The (100) surface plane of tetragonal HfZrSn [P4/nmm] (10.2 Å film) was studied in r2SCAN+rVV10, where its density of states within about 0.2 eV of the Fermi level equals 1.091 states/eV per atom.

hexagonal LuNi3Si2 [P6/mmm] was studied in LDA, where its density of states within about 0.2 eV of the Fermi level equals 0.674 states/eV per atom.

Within HSE06, the (110) surface plane of tetragonal CaY2Cu [P4/mmm] (9.9 Å film) is found to have a density of states within about 0.2 eV of the Fermi level of 0.678 states/eV per atom.

Within r2SCAN+SOC, tetragonal TaNbAu [P4/nmm] is found to have a density of states within about 0.2 eV of the Fermi level of 0.702 states/eV per atom.